Computed values

HSE06 + SOC gives n-type carriers in tetragonal MgBeTe2 (I-42d, no. 122) a S (900 K, doping 1e+18 cm⁻³) of -539 μV/K, a S (900 K, doping 1e+19 cm⁻³) of -344 μV/K and a S (900 K, doping 1e+20 cm⁻³) of -181 μV/K.

r2SCAN + SOC gives stannite-type copper zinc silicon selenide (remark: The undoped crystal's own electrons and holes change the coefficient by 10 μV/K or more up to 10¹⁸ per cm³ at 900 K, and the second set's often at heavier doping and lower temperature too. Those values hang on the gap, and on giving electrons and holes the same relaxation time. r2SCAN usually makes a gap too narrow. HSE06 gives these bands a gap of 1.50 eV) an undoped Seebeck coefficient at 600 K of -448 μV/K and an undoped Seebeck coefficient at 900 K of -302 μV/K.

PET-OMat-S (machine-learned potential) predicts that hexagonal Hf6CuGa2 (P-62m, no. 189) has a formation energy from the elements of -0.28 eV/atom.

r2SCAN gives tetragonal MnCo3 (P4/mmm, no. 123) an average net Bader charge per Mn atom of 0.45 e and an average net Bader charge per Co atom of -0.15 e.